Calculated properties

formula; space group; method; volume of the conventional unit cell (14 atoms) [Å³]
AgGa5Se4S4; P-4; r2SCAN; 324.9